Simulation summary

1. CoSrZn3 (Pm-3m): r²SCAN (remark: The state that began with all its spins parallel has lost its moments, and lies 37 meV per spin above this order in r2SCAN, which is far less than parallel spins do in the model. So its spins don't follow the model, and none of these values can be relied on) Curie Weiss temperature -250 K
2. Lu2NiGeO6 (R-3): r2SCAN+U Curie Weiss temperature -8.5 K
3. AgCoF6Sc (P-31c): r2SCAN+U Curie Weiss temperature -0.46 K
4. F6FeSr2 (P2_1/c): r2SCAN+U Curie Weiss temperature -0.10 K
5. Ca2MnO4 (I4/mmm): r²SCAN Curie Weiss temperature -368 K
6. YTi2O5 (Pmmn): r²SCAN Curie Weiss temperature 156 K
7. CaLa2MnO6 (R-3): r2SCAN+U Curie Weiss temperature -11 K
8. Ga4LaTi2 (I4/mmm): r²SCAN Curie Weiss temperature 261 K, fastest magnon speed 32 km/s
9. CrCsO6Os (P312): r²SCAN Curie Weiss temperature -308 K
10. F8LiPbW (I-4): r2SCAN+U Curie Weiss temperature -0.090 K
11. Ag2FeO4 (Fddd): r²SCAN Curie Weiss temperature 127 K
12. GdKO7P2 (C2): r²SCAN Curie Weiss temperature -0.15 K